Calculated properties

compound; space group; system; theory; remark; result
Ba3CaO6Sn2; P-3m1; n-type carriers; r2SCAN+SOC; -; "highest power factor normalised by the relaxation time at 300 K 13 ×10¹⁰ W/(m K² s); highest power factor normalised by the relaxation time at 600 K 40 ×10¹⁰ W/(m K² s); highest power factor normalised by the relaxation time at 900 K 62 ×10¹⁰ W/(m K² s)"
CaCd2Sb2; P-3m1; p-type transport; r2SCAN+SOC; The undoped crystal's own electrons and holes change the coefficient by 10 μV/K or more up to 10¹⁸ per cm³ at 600 K and up to 10¹⁹ at 900 K, and the second set's often at heavier doping and lower temperature too. Those values, of which some even have their sign reversed, hang on the gap, and on giving electrons and holes the same relaxation time. r2SCAN usually makes a gap too narrow. HSE06 gives these bands a gap of 0.56 eV; "highest power factor normalised by the relaxation time at 300 K 4.8 ×10¹⁰ W/(m K² s); highest power factor normalised by the relaxation time at 600 K 14 ×10¹⁰ W/(m K² s); highest power factor normalised by the relaxation time at 900 K 24 ×10¹⁰ W/(m K² s)"
CaLu2O4; Pnma; holes; r2SCAN+SOC; -; "highest power factor normalised by the relaxation time at 300 K 5.9 ×10¹⁰ W/(m K² s); highest power factor normalised by the relaxation time at 600 K 11 ×10¹⁰ W/(m K² s); highest power factor normalised by the relaxation time at 900 K 15 ×10¹⁰ W/(m K² s)"
MgN6Si2Sr4; Fddd; p-type transport; r2SCAN+SOC; -; "highest power factor normalised by the relaxation time at 300 K 17 ×10¹⁰ W/(m K² s); highest power factor normalised by the relaxation time at 600 K 28 ×10¹⁰ W/(m K² s); highest power factor normalised by the relaxation time at 900 K 36 ×10¹⁰ W/(m K² s)"
YAlO3; Pnma; electrons; HSE06+SOC; -; "highest power factor normalised by the relaxation time at 300 K 9.1 ×10¹⁰ W/(m K² s); highest power factor normalised by the relaxation time at 600 K 22 ×10¹⁰ W/(m K² s); highest power factor normalised by the relaxation time at 900 K 36 ×10¹⁰ W/(m K² s)"
LiNb3O8; P21/c; electrons; HSE06+SOC; -; highest power factor normalised by the relaxation time at 300 K 6.4 ×10¹⁰ W/(m K² s)
GeSi2Sn; I-42d; p-type transport; HSE06+SOC; -; "maximum PF/τ at 300 K with a Seebeck coefficient of at least 100 μV/K in magnitude 6.7 ×10¹⁰ W/(m K² s); maximum PF/τ at 600 K with a Seebeck coefficient of at least 100 μV/K in magnitude 27 ×10¹⁰ W/(m K² s); maximum PF/τ at 900 K with a Seebeck coefficient of at least 100 μV/K in magnitude 57 ×10¹⁰ W/(m K² s)"
C4N5Rb; P2_1/c; n-type carriers; r2SCAN+SOC; The electrons are so heavy that they may hop rather than move in bands, which the calculation assumes; "highest power factor normalised by the relaxation time at 300 K 4.2 ×10¹⁰ W/(m K² s); highest power factor normalised by the relaxation time at 600 K 4.2 ×10¹⁰ W/(m K² s); highest power factor normalised by the relaxation time at 900 K 3.8 ×10¹⁰ W/(m K² s)"
C9H6O7Sr; P-1; n-type carriers; HSE06+SOC; The electrons are so heavy that they may hop rather than move in bands, which the calculation assumes; "highest power factor normalised by the relaxation time at 300 K 2.6 ×10¹⁰ W/(m K² s); highest power factor normalised by the relaxation time at 600 K 2.0 ×10¹⁰ W/(m K² s); highest power factor normalised by the relaxation time at 900 K 1.5 ×10¹⁰ W/(m K² s)"
AgBO2; Cc; holes; r2SCAN+SOC; -; "highest power factor normalised by the relaxation time at 300 K 9.0 ×10¹⁰ W/(m K² s); highest power factor normalised by the relaxation time at 600 K 19 ×10¹⁰ W/(m K² s); highest power factor normalised by the relaxation time at 900 K 28 ×10¹⁰ W/(m K² s)"
rhombohedral pyrochlore La3O14Sb3Zn2; -; p-type transport; r2SCAN+SOC; -; "highest power factor normalised by the relaxation time at 300 K 14 ×10¹⁰ W/(m K² s); highest power factor normalised by the relaxation time at 600 K 24 ×10¹⁰ W/(m K² s); highest power factor normalised by the relaxation time at 900 K 26 ×10¹⁰ W/(m K² s)"
BiCuF2S; Cmcm; n-type carriers; r2SCAN+SOC; -; "highest power factor normalised by the relaxation time at 300 K 3.8 ×10¹⁰ W/(m K² s); highest power factor normalised by the relaxation time at 600 K 15 ×10¹⁰ W/(m K² s); highest power factor normalised by the relaxation time at 900 K 29 ×10¹⁰ W/(m K² s)"